First-principles data

- BaCaAg (P2_1/c): PBEsol cell volume 428.5 Å³, number of formula units Z 4
- BaZnPH (P3m1): HSE06 unit cell volume 78.04 Å³, number of atoms in the cell 4, volume per atom 19.51 Å³
- Gd3Pb7 (Cmmm): HSE06 cell volume V 575.4 Å³, number of formula units Z 2, volume per atom 28.77 Å³
- CaScTl6 (P4/mmm): N12 cell volume V (Z = 1) 209.6 Å³, volume per atom 26.20 Å³
- Nb3VSe8 (Imm2): r²SCAN+D3(BJ) (remark: doubtful) unit-cell volume (24 atoms) 528.3 Å³
- ZnSnAs2 (R3m): PBEsol unit-cell volume (hexagonal axes, 12 atoms) 299.3 Å³
- Sc2InAlN4 (C2/m): PET-MAD-S 1.6 (machine-learned potential) unit cell volume 173.9 Å³, number of formula units Z 2
- ScHf3Zr2 (P-62m): rev-vdW-DF2 conventional cell volume 136.3 Å³, number of formula units Z 1